Calculated properties

1. monoclinic Sr4Cu2O7 in P21/c: DFT-r2SCAN ωLO,max 700 cm^-1
2. orthorhombic YO(NO3) in Pcca: r2SCAN+rVV10 bulk/shear modulus ratio 1.55, longitudinal sound velocity vL 5.48 km/s, speed of sound (transverse waves) 3.22 km/s, mean sound velocity vm 3.57 km/s, θ_Debye 473 K, κph,min 1.3 W m⁻¹ K⁻¹